Simulation summary

With r²SCAN, we obtain for PSc2Sn (No. 63) a distance to the convex hull of 77 meV atom⁻¹, a cohesive energy of 4.79 eV/atom, a DOS at the Fermi level of 0.38 per eV per atom, a bare linear specific-heat coefficient γb of 3.60 mJ/(mol K²), a density of 4.63 g/cm³ and a formation energy with SOC of -1.118 eV/atom. Calculations on CrNi12Pt3 (No. 123) with r²SCAN yield a distance to the convex hull of 55 meV atom⁻¹, a cohesive energy of 4.82 eV/atom, a DOS at the Fermi level of 1.00 per eV per atom, a bare linear specific-heat coefficient γb of 37.6 mJ/(mol K²), a density of 11.88 g/cm³ and a formation energy with SOC of -0.048 eV/atom. With r²SCAN, we obtain for La6Mg23Se (Fm-3m) a distance to the convex hull of 0.0 meV atom⁻¹, a cohesive energy of 2.46 eV/atom, a DOS at the Fermi level of 0.67 per eV per atom, a bare linear specific-heat coefficient γb of 47.7 mJ/(mol K²) and a density of 3.12 g/cm³. With r²SCAN, we obtain for AgAu4Ta (No. 123) a distance to the convex hull of 14 meV atom⁻¹, a cohesive energy of 4.16 eV/atom, a DOS at the Fermi level of 0.44 per eV per atom, a bare linear specific-heat coefficient γb of 6.18 mJ/(mol K²), a density of 17.09 g/cm³ and a formation energy with SOC of -0.083 eV/atom.